{"compound": "Mg5Sn2", "space_group": "Ibam", "method": "r²SCAN", "Sn 5s partial density of states at the Fermi level per eV per Sn atom": 0.061, "Sn 5p partial density of states at the Fermi level per eV per Sn atom": 0.23}
{"compound": "NiGaSi", "space_group": "P4/nmm", "method": "r²SCAN", "Ni 3d partial density of states at the Fermi level per eV per Ni atom": 0.22, "Ga 4s partial density of states at the Fermi level per eV per Ga atom": 0.027, "Ga 4p partial density of states at the Fermi level per eV per Ga atom": 0.29, "Si 3p partial density of states at the Fermi level per eV per Si atom": 0.25}
{"compound": "Ca2Pd5Zn5", "space_group": "Pmmm", "method": "r²SCAN", "Ca 3d partial density of states at the Fermi level per eV per Ca atom": 0.30, "Pd 4d partial density of states at the Fermi level per eV per Pd atom": 0.14, "Zn 3d partial density of states at the Fermi level per eV per Zn atom": 0.008}
{"compound": "Ca2Zn2Ge", "space_group": "C2/m", "method": "r²SCAN", "Ca 3d partial density of states at the Fermi level per eV per Ca atom": 0.32, "Zn 3d partial density of states at the Fermi level per eV per Zn atom": 0.005, "Ge 4s partial density of states at the Fermi level per eV per Ge atom": 0.011, "Ge 4p partial density of states at the Fermi level per eV per Ge atom": 0.21}
{"compound": "BaSrMg2", "space_group": "Fm-3m", "method": "r²SCAN", "Ba 5d partial density of states at the Fermi level per eV per Ba atom": 1.38, "Sr 4d partial density of states at the Fermi level per eV per Sr atom": 0.89}
{"compound": "CaPt2AlSn", "space_group": "P4/nmm", "method": "r²SCAN", "Ca 3d partial density of states at the Fermi level per eV per Ca atom": 0.40, "Pt 5d partial density of states at the Fermi level per eV per Pt atom": 0.43, "Al 3p partial density of states at the Fermi level per eV per Al atom": 0.50, "Sn 5s partial density of states at the Fermi level per eV per Sn atom": 0.043, "Sn 5p partial density of states at the Fermi level per eV per Sn atom": 0.55}
{"compound": "Mg14ZnSn", "space_group": "Amm2", "method": "r²SCAN", "Zn 3d partial density of states at the Fermi level per eV per Zn atom": 0.007, "Sn 5s partial density of states at the Fermi level per eV per Sn atom": 0.054, "Sn 5p partial density of states at the Fermi level per eV per Sn atom": 0.56}
{"compound": "CuNb4C2S4", "space_group": "P3m1", "method": "r2SCAN+rVV10", "Cu 3d partial density of states at the Fermi level per eV per Cu atom": 0.11, "Nb 4d partial density of states at the Fermi level per eV per Nb atom": 0.47, "C 2p partial density of states at the Fermi level per eV per C atom": 0.094, "S 3p partial density of states at the Fermi level per eV per S atom": 0.20}
{"compound": "Ag2GaAl2", "space_group": "R-3m", "method": "r²SCAN", "Ag 4d partial density of states at the Fermi level per eV per Ag atom": 0.035, "Ga 4s partial density of states at the Fermi level per eV per Ga atom": 0.072, "Ga 4p partial density of states at the Fermi level per eV per Ga atom": 0.22, "Al 3p partial density of states at the Fermi level per eV per Al atom": 0.24}
{"compound": "Sr3NiC4", "space_group": "C2/m", "method": "r²SCAN", "Sr 4d partial density of states at the Fermi level per eV per Sr atom": 0.44, "Ni 3d partial density of states at the Fermi level per eV per Ni atom": 0.098, "C 2p partial density of states at the Fermi level per eV per C atom": 0.27}
{"compound": "YNi2Tl", "space_group": "Pmma", "method": "r²SCAN", "Y 4d partial density of states at the Fermi level per eV per Y atom": 0.51, "Ni 3d partial density of states at the Fermi level per eV per Ni atom": 0.73, "Tl 6s partial density of states at the Fermi level per eV per Tl atom": 0.044, "Tl 6p partial density of states at the Fermi level per eV per Tl atom": 0.44}
{"compound": "BaAg5In7", "space_group": "Imm2", "method": "r²SCAN", "Ba 5d partial density of states at the Fermi level per eV per Ba atom": 0.45, "Ag 4d partial density of states at the Fermi level per eV per Ag atom": 0.045, "In 5s partial density of states at the Fermi level per eV per In atom": 0.092, "In 5p partial density of states at the Fermi level per eV per In atom": 0.31}
{"compound": "La2GeSb", "space_group": "Cmcm", "method": "r2SCAN+rVV10", "La 5d partial density of states at the Fermi level per eV per La atom": 0.67, "La 4f partial density of states at the Fermi level per eV per La atom": 0.059, "Ge 4s partial density of states at the Fermi level per eV per Ge atom": 0.023, "Ge 4p partial density of states at the Fermi level per eV per Ge atom": 0.34, "Sb 5s partial density of states at the Fermi level per eV per Sb atom": 0.002, "Sb 5p partial density of states at the Fermi level per eV per Sb atom": 0.077}
{"compound": "Rh2IrAl8", "space_group": "Cm", "method": "r²SCAN", "Rh 4d partial density of states at the Fermi level per eV per Rh atom": 0.36, "Ir 5d partial density of states at the Fermi level per eV per Ir atom": 0.43, "Al 3p partial density of states at the Fermi level per eV per Al atom": 0.21}
{"compound": "La2ZnSi", "space_group": "Fm-3m", "method": "r²SCAN", "La 5d partial density of states at the Fermi level per eV per La atom": 0.68, "La 4f partial density of states at the Fermi level per eV per La atom": 0.13, "Zn 3d partial density of states at the Fermi level per eV per Zn atom": 0.004, "Si 3p partial density of states at the Fermi level per eV per Si atom": 0.19}
{"compound": "TiNbSnC", "space_group": "P-3m1", "method": "r²SCAN", "Ti 3d partial density of states at the Fermi level per eV per Ti atom": 0.71, "Nb 4d partial density of states at the Fermi level per eV per Nb atom": 0.68, "Sn 5s partial density of states at the Fermi level per eV per Sn atom": 0.043, "Sn 5p partial density of states at the Fermi level per eV per Sn atom": 0.21, "C 2p partial density of states at the Fermi level per eV per C atom": 0.079}
{"compound": "VCoPdPt", "space_group": "I-4m2", "method": "r²SCAN", "V 3d partial density of states at the Fermi level per eV per V atom": 0.90, "Co 3d partial density of states at the Fermi level per eV per Co atom": 0.45, "Pd 4d partial density of states at the Fermi level per eV per Pd atom": 0.24, "Pt 5d partial density of states at the Fermi level per eV per Pt atom": 0.18}
{"compound": "Cu4AgAu", "space_group": "F-43m", "method": "r²SCAN", "Cu 3d partial density of states at the Fermi level per eV per Cu atom": 0.11, "Ag 4d partial density of states at the Fermi level per eV per Ag atom": 0.048, "Au 5d partial density of states at the Fermi level per eV per Au atom": 0.085}
{"compound": "Ni9InAl2", "space_group": "P4/mmm", "method": "r²SCAN", "Ni 3d partial density of states at the Fermi level per eV per Ni atom": 0.62, "In 5s partial density of states at the Fermi level per eV per In atom": 0.11, "In 5p partial density of states at the Fermi level per eV per In atom": 0.13, "Al 3p partial density of states at the Fermi level per eV per Al atom": 0.13}
{"compound": "Sr2Pd4Sn3Si", "space_group": "P-4m2", "method": "r²SCAN", "Sr 4d partial density of states at the Fermi level per eV per Sr atom": 0.43, "Pd 4d partial density of states at the Fermi level per eV per Pd atom": 0.25, "Sn 5s partial density of states at the Fermi level per eV per Sn atom": 0.053, "Sn 5p partial density of states at the Fermi level per eV per Sn atom": 0.55, "Si 3p partial density of states at the Fermi level per eV per Si atom": 0.44}
{"compound": "CoIr2Pd", "space_group": "R-3m", "method": "r²SCAN", "Co 3d partial density of states at the Fermi level per eV per Co atom": 1.23, "Ir 5d partial density of states at the Fermi level per eV per Ir atom": 1.15, "Pd 4d partial density of states at the Fermi level per eV per Pd atom": 1.09}
{"compound": "MnCuAl2", "space_group": "P4/mmm", "method": "r²SCAN", "Mn 3d partial density of states at the Fermi level per eV per Mn atom": 0.55, "Cu 3d partial density of states at the Fermi level per eV per Cu atom": 0.055, "Al 3p partial density of states at the Fermi level per eV per Al atom": 0.20}
{"compound": "Sc2MgCu", "space_group": "P4/mmm", "method": "r²SCAN", "Sc 3d partial density of states at the Fermi level per eV per Sc atom": 0.84, "Cu 3d partial density of states at the Fermi level per eV per Cu atom": 0.12}
{"compound": "ScTi2P", "space_group": "Cmcm", "method": "r²SCAN", "Sc 3d partial density of states at the Fermi level per eV per Sc atom": 0.38, "Ti 3d partial density of states at the Fermi level per eV per Ti atom": 0.93, "P 3p partial density of states at the Fermi level per eV per P atom": 0.041}
{"compound": "Mn2Pd4GaSb", "space_group": "R-3m", "method": "r²SCAN", "Mn 3d partial density of states at the Fermi level per eV per Mn atom": 0.26, "Pd 4d partial density of states at the Fermi level per eV per Pd atom": 0.24, "Ga 4s partial density of states at the Fermi level per eV per Ga atom": 0.067, "Ga 4p partial density of states at the Fermi level per eV per Ga atom": 0.57, "Sb 5s partial density of states at the Fermi level per eV per Sb atom": 0.10, "Sb 5p partial density of states at the Fermi level per eV per Sb atom": 0.36}
{"compound": "NbVSi4", "space_group": "P2", "method": "r²SCAN", "Nb 4d partial density of states at the Fermi level per eV per Nb atom": 0.76, "V 3d partial density of states at the Fermi level per eV per V atom": 1.28, "Si 3p partial density of states at the Fermi level per eV per Si atom": 0.10}
{"compound": "Ba2CaPt2", "space_group": "Immm", "method": "r²SCAN", "Ba 5d partial density of states at the Fermi level per eV per Ba atom": 0.57, "Ca 3d partial density of states at the Fermi level per eV per Ca atom": 0.26, "Pt 5d partial density of states at the Fermi level per eV per Pt atom": 0.13}
{"compound": "Mn2Co2Al7", "space_group": "C2/m", "method": "r²SCAN", "Mn 3d partial density of states at the Fermi level per eV per Mn atom": 0.44, "Co 3d partial density of states at the Fermi level per eV per Co atom": 0.43, "Al 3p partial density of states at the Fermi level per eV per Al atom": 0.10}
{"compound": "Y6Bi5Se", "space_group": "C2/m", "method": "r2SCAN+rVV10", "Y 4d partial density of states at the Fermi level per eV per Y atom": 0.33, "Bi 6s partial density of states at the Fermi level per eV per Bi atom": 0.001, "Bi 6p partial density of states at the Fermi level per eV per Bi atom": 0.062, "Se 4p partial density of states at the Fermi level per eV per Se atom": 0.032}
{"compound": "ZrGaAl6", "space_group": "Cmmm", "method": "r²SCAN", "Zr 4d partial density of states at the Fermi level per eV per Zr atom": 0.93, "Ga 4s partial density of states at the Fermi level per eV per Ga atom": 0.060, "Ga 4p partial density of states at the Fermi level per eV per Ga atom": 0.29, "Al 3p partial density of states at the Fermi level per eV per Al atom": 0.21}
{"compound": "AuVTe4", "space_group": "P2/m", "method": "r2SCAN+rVV10", "Au 5d partial density of states at the Fermi level per eV per Au atom": 0.019, "V 3d partial density of states at the Fermi level per eV per V atom": 0.83, "Te 5s partial density of states at the Fermi level per eV per Te atom": 0.004, "Te 5p partial density of states at the Fermi level per eV per Te atom": 0.15}
{"compound": "La3RuTl", "space_group": "P63/m", "method": "r²SCAN", "La 5d partial density of states at the Fermi level per eV per La atom": 0.37, "La 4f partial density of states at the Fermi level per eV per La atom": 0.038, "Ru 4d partial density of states at the Fermi level per eV per Ru atom": 0.12, "Tl 6s partial density of states at the Fermi level per eV per Tl atom": 0.005, "Tl 6p partial density of states at the Fermi level per eV per Tl atom": 0.36}